SrPd₂SbAs (space group P4/nmm) | r²SCAN | ρλ product along the least favorable axis 53.6 ×10⁻¹⁶ Ω m²
Sr₃Mg₇Zn₂ (space group R3̄m) | r²SCAN | average Sr Bader charge 1.22 e | average Mg Bader charge 0.25 e | average Zn Bader charge -2.71 e
MgCo₂RuC (space group P4/mmm) | r²SCAN | shear modulus 78.5 GPa | elastic modulus (E) 206 GPa | Poisson's ratio ν 0.31 | ρ 7.27 g/cm³ | bulk modulus 179 GPa | A^U 1.5
pyroxmangite (MnSiO3) (space group P-1) | HSE06 | highest Mn on-site moment magnitude within atom-centered spheres 4.27 Bohr magnetons
Y₃MoO₆ (space group R3̄), neutral O-site vacancy, at (0.03, 0.21, 0.4), Wyckoff 18f, μ_O at the O-rich limit | r²SCAN+U | change in total magnetic moment 0.0 Bohr magnetons
Rb2CoCrS4 (space group Fddd) | r²SCAN+rVV10 | magnetic polarization J 0.057 T
Cd₃SSe₂ (space group P31m) | r²SCAN | lowest Γ-point phonon frequency excluding acoustic modes (imaginary reported as negative) 36.37 cm-1 | Tr(κ_L)/3 at 300 K 7.032 W m⁻¹ K⁻¹ | κ_lat ⊥ c at 300 K 7.023 W m⁻¹ K⁻¹ | c-axis lattice thermal conductivity at 300 K 7.049 W m⁻¹ K⁻¹ | mean phonon thermal conductivity κ_ph at 300 K, excluding phonon-isotope scattering 7.188 W m⁻¹ K⁻¹
MnCoAl2 (space group I4/mmm) | r²SCAN | volume dependence of the magnetic moment, ∂ln m/∂ln V 1.17 | bulk modulus 138 GPa
C₁₂H₁₂CuN₂O₆ (space group Cc) | HSE06 | highest Cu on-site moment magnitude within atom-centered spheres 0.74 Bohr magnetons
Rb₂Cd₂SSe₂ (space group C2/m) | PBEsol | effective mass of electrons 0.20 m_0
K2Mn(PO4)2 (space group P-3) | r²SCAN+U | m(Mn) 2.61 Bohr magnetons
SrIn₂Se₄ (space group Fddd), Li on the Sr site, Wyckoff site 16f, x = 0.12, y = 0.37, z = 0.12 | r²SCAN+rVV10 with HSE06 band edges (remark: further charges may be stable) | (0/-1) CTL above the VBM 0.52 eV | (0/-1) CTL below the CBM 2.03 eV
VOF₃ (space group Pm) | r²SCAN+rVV10 shifted to the HSE06 gap | principal refractive index at 589 nm (46° from a) 1.80 | RI at 589 nm (along b) 1.90 | n (λ = 589 nm, E at 43° to c) 1.98
V2WIr3 (space group P4/mmm) | r²SCAN | absorptive part of the interband relative permittivity at 0.5 eV 29 | absorptive part of the interband relative permittivity at 0.75 eV 18 | absorptive part of the interband relative permittivity at 1 eV 19 | absorptive part of the interband relative permittivity at 1.25 eV 25 | absorptive part of the interband relative permittivity at 1.5 eV 27 | absorptive part of the interband relative permittivity at 2 eV 30
Sc₂BiS (space group R3̄m) | r²SCAN | average Sc Bader charge 1.56 e | average Bi Bader charge -1.45 e | average S Bader charge -1.68 e
Mg2ZnSeS2 (space group Cmc21), Se vacancy | r²SCAN with HSE06 band edges | free-to-bound emission linewidth at 300 K (electron capture in charge state +1) 0.59 eV
HgAsP (space group P3m1) | HSE06 + spin-orbit coupling | intrinsic thermopower at 300 K -360 μV K⁻¹ | intrinsic thermopower at 600 K -191 μV K⁻¹ | intrinsic thermopower at 900 K -134 μV K⁻¹
HfZrB4 (space group P6/mmm) | r²SCAN | ρλ product along the least favorable axis 27.0 ×10⁻¹⁶ Ω m²
orthorhombic YAlO₃, native Y interstitial | r²SCAN with HSE06 band edges | (+2/+1) CTL above the VBM 5.21 eV | (+2/+1) CTL below the CBM 2.15 eV | (+1/0) CTL above the VBM 6.41 eV | (+1/0) CTL below the CBM 0.95 eV
Sc₂Cu (space group Pnma) | r²SCAN | abs. cross section per particle volume (small sphere in water, 400–700 nm) 18 μm²/μm³ | abs. cross section per particle volume (small sphere in water, 700–1350 nm) 5.6 μm²/μm³
TiCoNi₂ (space group P4/mmm), under biaxial strain of -1% in the (001) plane | PBEsol+DMFT | highest long-lived on-site d-electron moment in the paramagnetic (PM) phase 0.281 Bohr magnetons | largest instantaneous d-electron local moment 1.614 Bohr magnetons | quasiparticle mass renormalisation 1.535
LuSb₂O₄I (space group P4/mmm) | r²SCAN | effective mass of conduction electrons within the a–b plane 0.19 m_0 | electron effective mass along c 0.37 m_0
La₃Sn (space group Pm3̄m) | r²SCAN | absorptive part of the interband relative permittivity at 0.5 eV 59 | absorptive part of the interband relative permittivity at 0.75 eV 49 | absorptive part of the interband relative permittivity at 1 eV 44 | absorptive part of the interband relative permittivity at 1.25 eV 34 | absorptive part of the interband relative permittivity at 1.5 eV 23 | absorptive part of the interband relative permittivity at 2 eV 19
Ba2Cu2HfSe5 (space group C2/m) | HISS | average volume per atom 25 Å3/atom
GeSi₂O₆ (space group C222) | r²SCAN | unit cell dimension a 5.119 angstrom | lattice parameter b 9.025 angstrom | c lattice constant 5.658 angstrom | ρ 2.856 g/cm³ | mean nearest-neighbour distance 1.623 angstrom | shortest Si–neighbor distance in the first coordination shell 1.607 angstrom
Ni₂W(CN)₈ (space group I4/mcm) | HSE06 | calculated E_g^dir 2.53 eV | calculated E_g (with SOC) 2.52 eV | calculated E_g^dir (with SOC) 2.52 eV
MgIn₂GeN₄ (space group I4̄) | r²SCAN+rVV10 | K_0 154 GPa
Sr₂Ag₃InBi₄ (space group C222), Pd on the Ag site (4-fold site), substituted fraction x = 1/9 | PBEsol | N(E) within ~0.4 eV of E_F 0.324 states/eV per atom
ScSb₃S₃Te₃ (space group Pm) | r²SCAN+D3(BJ) | mean Sc-site bond distance (CN = 6) 2.792 angstrom
Y3Rh3Si2 (space group Pnma) | r²SCAN | average Bader volume of Y 15.6 Å³ | average Bader volume of Rh 24.6 Å³ | average Bader volume of Si 16.5 Å³
amorphous aluminum magnesium oxynitride (Mg/(Al+Mg) = 0.47, N/(N+O) = 0.09) | r²SCAN+rVV10 (remark: a learned potential made the glass) | vibrational specific heat (harmonic, T = 100 K) 0.258 kJ/(kg K) | vibrational specific heat (harmonic, T = 150 K) 0.447 kJ/(kg K) | vibrational specific heat (harmonic, T = 200 K) 0.608 kJ/(kg K) | vibrational specific heat (harmonic, T = 250 K) 0.736 kJ/(kg K) | vibrational specific heat (harmonic, T = 300 K) 0.835 kJ/(kg K) | vibrational specific heat (harmonic, T = 400 K) 0.968 kJ/(kg K)
realgar (As₄S₄), (011) surface plane | r²SCAN+rVV10 | surface energy σ 0.2 J/m^2